Calculated properties

[AMSET (on r²SCAN's bands)] spinel MgIn2O4 [Fd-3m], wavelength: 266, thickness: 1200, diameter: 40, bias: 3, gap: HSE06, bands: semilocal: photodiode electron mobility μn = 282.3 cm² V⁻¹ s⁻¹, mobility μp of holes in the photodiode material = 8.1 cm² V⁻¹ s⁻¹